Computed values

Q: What does DFT-r2SCAN give for the (110) surface of Fe3NiN in Pm-3m (ending in half a plane of Fe over FeNiN)?
A: The outward relaxation of surface Fe atoms relative to the slab center is -0.52 Å.

Q: What does DFT-r2SCAN give for V3Sn(110) in Pm-3n, no. 223 (top layer half a layer of Sn, then 2 V)?
A: The outward relaxation of surface Sn atoms relative to the slab center is 0.04 Å.

Q: What does DFT-r2SCAN give for BaAu2P4(013) in Fddd, no. 70 (top layer P, then P and BaAu2)?
A: The outward relaxation of surface P atoms relative to the slab center is -0.25 Å.

Task: estimate the DFT-r2SCAN result for GdTa3O9(10-1) in P21/m, no. 11 (top layer 2 O, then Gd and O).
Answer: outward relaxation of surface O atoms relative to the slab center -0.02 Å

Task: estimate the DFT-r2SCAN result for the (11-1) surface of Ca4IrGa in C2/c (ending in Ca over Ca and Ir).
Answer: outward relaxation of surface Ca atoms relative to the slab center -0.52 Å

Task: estimate the DFT-r2SCAN result for Pt3In7(110) in Im-3m, no. 229 (top layer half a layer of In, then Pt).
Answer: outward relaxation of surface In atoms relative to the slab center -0.26 Å

Q: What does r²SCAN+rVV10 give for chalcopyrite ZnGeSb2(001) (top layer half a layer of Sb, then ZnGe)?
A: The outward relaxation of surface Sb atoms relative to the slab center is 0.15 Å.

Q: What does DFT-r2SCAN give for Ru2B3(10-11) in P63/mmc, no. 194 (top layer B, then B and RuB)?
A: The outward relaxation of surface B atoms relative to the slab center is -0.28 Å.

Task: estimate the r²SCAN+U result for beta-manganese(IV) oxide(100) (top layer O, then Mn).
Answer: outward relaxation of surface O atoms relative to the slab center 0.04 Å

Q: What does r²SCAN+rVV10 give for Sr2CaSbN(110) in P4/mmm, no. 123 (top layer half a layer of Sr, then CaSbN) (remark: The ionisation energy lies outside the usual range, so it may be wrong)?
A: The outward relaxation of surface Sr atoms relative to the slab center is -0.39 Å.

Task: estimate the DFT-r2SCAN result for Y3MgZn4(0001) in R-3m, no. 166 (top layer half a layer of Mg, then Zn).
Answer: outward relaxation of surface Mg atoms relative to the slab center -0.32 Å

Q: What does DFT-r2SCAN give for the (0001) surface of LuCuSi in P63/mmc (ending in half a plane of Lu over CuSi)?
A: The outward relaxation of surface Lu atoms relative to the slab center is -0.31 Å.

Q: What does DFT-r2SCAN give for NbMo7(001) in P4/mmm, no. 123 (top layer half a layer of NbMo, then 2 Mo)?
A: The outward relaxation of surface Nb atoms relative to the slab center is -0.14 Å and the outward relaxation of surface Mo atoms relative to the slab center is -0.26 Å.

Task: estimate the DFT-r2SCAN result for beta-zinc diphosphide(100) in P21/c, no. 14 (top layer Zn, then P).
Answer: outward relaxation of surface Zn atoms relative to the slab center -0.37 Å

Q: What does r²SCAN+U give for Na2UF6(11-20) in P-3, no. 147 (top layer half a layer of F, then half a layer of F and F)?
A: The outward relaxation of surface F atoms relative to the slab center is -0.09 Å.

Q: What does DFT-r2SCAN give for the (210) surface of Ba2ZrTiO6 in Fm-3m (ending in half a plane of Ba2O2 over ZrTiO4)?
A: The outward relaxation of surface O atoms relative to the slab center is -0.17 Å and the outward relaxation of surface Ba atoms relative to the slab center is 0.04 Å.